DFT results

We ran r2SCAN on Zn₃Be₃Se₄S₂ (space group P1) and found that its conventional cell volume is 225.0 Å³, its number of atoms in the cell is 12 and its volume per atom is 18.75 Å³.
We ran PBEsol on Nb₂Co₇ (space group C2/m) and found that its unit cell volume is 208.8 Å³, its number of formula units Z is 2 and its volume per atom is 11.60 Å³.
When In (indium) (space group Fm3̄m) is calculated with PBE, the unit-cell volume (4 atoms) is 110.3 Å³.
We ran r2SCAN+rVV10 on CsRb₄SnP₃ (space group P2₁/c) and found that its unit cell volume (Z = 4) is 1220 Å³ and its volume per atom is 33.89 Å³.
When Ta₃NbCo₄Si₄ (space group P4̄3m) is calculated with LDA, the unit cell volume is 170.3 Å³ and the number of formula units Z is 1.
When Ti₅S₈ (space group C2/m) is calculated with PBE, the conventional cell volume (26 atoms) is 473.7 Å³.
When Nb₄ZnC₂S (space group P6̄m2) is calculated with r2SCAN+SOC, the volume of the conventional unit cell is 113.1 Å³, the number of formula units Z is 1 and the volume per atom is 14.13 Å³.
We ran PET-OMAD-S (machine-learned potential) on RbLi₂CuS₂ (space group P6̄m2) and found that its volume of the unit cell is 115.8 Å³ and its number of atoms in the cell is 6.
We ran SevenNet-0 (machine-learned potential) on CoIr₂Pd₃ (space group R32) and found that its unit-cell volume (hexagonal axes) is 257.0 Å³, its number of formula units Z is 3 and its volume per atom is 14.28 Å³.
We ran PBEsol on Th₅As₄Se (space group I4/m) and found that its conventional cell volume is 521.6 Å³ and its number of formula units Z is 2.
When La₄S₄TeSe (space group C2/m) is calculated with PET-OMAD-S (machine-learned potential), the conventional cell volume is 677.7 Å³ and the number of formula units Z is 2.
When Hf₂TaC₂N (space group P3m1) is calculated with PBEsol, the volume of the unit cell is 69.39 Å³ and the number of atoms in the cell is 6.